First-principles data

## monoclinic hafnium nickel silicide (Hf₃Ni₂Si₄) (C2/m), germanium at the silicon position (3-fold site), 1/12 substitution
LDA results
remark: doubtful: it includes the strain energy of another functional's geometry
energy of substitution: 0.68 eV